Calculated properties

1. Pt4MoNb [Pmmm, orthorhombic]: r2SCAN (remark: metallic, and in good metals electrons carry most of the heat) B/G 2.11, longitudinal sound velocity 5.13 km/s, transverse sound velocity 2.76 km/s, mean sound velocity vm 3.08 km/s, Debye temperature TD 369 K, minimal lattice thermal conductivity (k_min) 0.96 W m⁻¹ K⁻¹
2. strontium hydroxide bromide [C2/m, monoclinic]: r2SCAN B/G 2.62, longitudinal sound velocity 3.41 km/s, transverse sound velocity 1.71 km/s, mean sound velocity vm 1.92 km/s, Debye temperature TD 208 K, minimal lattice thermal conductivity (k_min) 0.50 W m⁻¹ K⁻¹
3. Pd5RhCa6 [Cmmm, orthorhombic]: r2SCAN (remark: metallic, and in good metals electrons carry most of the heat) B/G 3.48, longitudinal sound velocity 3.92 km/s, transverse sound velocity 1.79 km/s, mean sound velocity vm 2.01 km/s, Debye temperature TD 217 K, minimal lattice thermal conductivity (k_min) 0.55 W m⁻¹ K⁻¹
4. silver tetracyanoaurate [P2/c, monoclinic]: r2SCAN B/G 4.07, longitudinal sound velocity 2.82 km/s, transverse sound velocity 1.21 km/s, mean sound velocity vm 1.37 km/s, Debye temperature TD 151 K, minimal lattice thermal conductivity (k_min) 0.40 W m⁻¹ K⁻¹
5. ZnIrRuGe [F-43m, cubic]: r2SCAN (remark: metallic, and in good metals electrons carry most of the heat) B/G 2.45, longitudinal sound velocity 5.28 km/s, transverse sound velocity 2.71 km/s, mean sound velocity vm 3.04 km/s, Debye temperature TD 380 K, minimal lattice thermal conductivity (k_min) 1.1 W m⁻¹ K⁻¹
6. MgV4O4(PO4)4 [P-1]: r2SCAN+U B/G 1.52, longitudinal sound velocity 7.69 km/s, transverse sound velocity 4.55 km/s, mean sound velocity vm 5.04 km/s, Debye temperature TD 668 K, minimal lattice thermal conductivity (k_min) 1.9 W m⁻¹ K⁻¹
7. AlCa2GeP [P21/m, monoclinic]: r2SCAN B/G 1.84, longitudinal sound velocity 5.62 km/s, transverse sound velocity 3.16 km/s, mean sound velocity vm 3.51 km/s, Debye temperature TD 364 K, minimal lattice thermal conductivity (k_min) 0.80 W m⁻¹ K⁻¹
8. Dy5Au2Sb [I4/mcm]: r2SCAN (remark: metallic, and in good metals electrons carry most of the heat) B/G 2.55, longitudinal sound velocity 3.20 km/s, transverse sound velocity 1.63 km/s, mean sound velocity vm 1.82 km/s, Debye temperature TD 183 K, minimal lattice thermal conductivity (k_min) 0.41 W m⁻¹ K⁻¹